formula, space group, case, functional, remark, E_f (close antisite pair) [eV]
Ag2Ti4O9, C2/m, "Ag and Ti on each other's sites, charge: 0", r²SCAN, "ends as another defect, in which an exchanged atom lies far from the site that it was given", 1.41